Computed values

- Zn3MgCu4Au (Fmm2, orthorhombic): HSE unit cell volume (Z = 4) 508.3 Å³
- MgZnPI (P3m1): GGA-PBE unit cell volume 117.7 Å³, number of formula units Z 1
- La6As2SbBiP2 (C2/m, monoclinic): r²SCAN unit cell volume 750.4 Å³, number of atoms in the cell 24
- WSi (P2_13, cubic): r²SCAN unit cell volume (Z = 4) 114.8 Å³, volume per atom 14.35 Å³
- CrW2Se4Te2 (P3m1, trigonal): vdW-DF3-opt2 (remark: not the ground state; doubtful) unit cell volume (9 atoms) 200.2 Å³
- cubic argentous oxide: PET-MAD-S 1.6 (machine-learned potential) unit cell volume 108.2 Å³, number of atoms in the cell 6
- BaNa2O (I4/mmm, tetragonal): r²SCAN unit cell volume (40 atoms) 1159 Å³
- GaInCo6Sc4 (P-3m1, trigonal): SOGGA unit cell volume 169.9 Å³, number of formula units Z 1, volume per atom 14.16 Å³
- CaMgO2 (calcium magnesium dioxide) (Pmmn, orthorhombic): r²SCAN unit cell volume 92.64 Å³, number of atoms in the cell 8
- SnIr (Cmcm, orthorhombic): HSE unit cell volume (Z = 4) 153.6 Å³
- Pb2CaSrO6 (I-42m, tetragonal): MACE-MPA-0 (machine-learned potential) unit cell volume (20 atoms) 297.4 Å³
- In3GaAs3Bi (P4/mmm, tetragonal): r²SCAN unit cell volume (Z = 1) 195.0 Å³, volume per atom 24.38 Å³
- V6BaO11 (Cmcm, orthorhombic): r2SCAN+U unit cell volume 784.8 Å³, number of formula units Z 4, volume per atom 10.90 Å³
- K2I4O11 (C2/c, monoclinic): HSE unit cell volume 1464 Å³, number of atoms in the cell 68
- Li2WO6Te (P2_1/c, monoclinic): r2SCAN+D3 unit cell volume (40 atoms) 477.6 Å³
- NiMg2Ca8 (C2/m, monoclinic): r²SCAN unit cell volume (Z = 2) 747.3 Å³, volume per atom 33.97 Å³